Calculations on KV5Se8 [#8] (calculated at 600 K) with r2SCAN yield a 100 × F_cubic/F_harmonic at classical thermal displacements of 26, a 100 × τ_4ph⁻¹/τ_total⁻¹ for heat-carrying modes of 17 and a wave-like tunneling share of κL in percent of 26.
Calculations on Y2Se2S [Cmcm] (at 600 K) with r2SCAN yield a 100 × F_cubic/F_harmonic at classical thermal displacements of 24, a 100 × τ_4ph⁻¹/τ_total⁻¹ for heat-carrying modes of 23 and a wave-like tunneling share of κL in percent of 19.
With r2SCAN, we obtain for Na2Mg(SeO4)2·2H2O [#2] (calculated at 300 K) a 100 × F_cubic/F_harmonic at classical thermal displacements of 19 and a 100 × τ_4ph⁻¹/τ_total⁻¹ for heat-carrying modes of 23.
Calculations on La4Bi2O9 [#1] (calculated at 300 K) with r2SCAN yield a 100 × F_cubic/F_harmonic at classical thermal displacements of 17, a 100 × τ_4ph⁻¹/τ_total⁻¹ for heat-carrying modes of 15 and a wave-like tunneling share of κL in percent of 29.
Calculations on hexagonal Mn3Ga (calculated at 300 K) with r2SCAN yield a 100 × F_cubic/F_harmonic at classical thermal displacements of 17, a 100 × τ_4ph⁻¹/τ_total⁻¹ for heat-carrying modes of 14 and a wave-like tunneling share of κL in percent of 4.
Calculations on Ba6IrP2Br3 [#12] (calculated at 600 K) with r2SCAN+rVV10 yield a 100 × F_cubic/F_harmonic at classical thermal displacements of 28, a 100 × τ_4ph⁻¹/τ_total⁻¹ for heat-carrying modes of 20 and a wave-like tunneling share of κL in percent of 22.